DFT results

* trigonal Ni2CuIn2 [P3m1, #156]: LDA (VWN) electronic density of states near the Fermi level (within about 0.2 eV) 0.574 states/eV per atom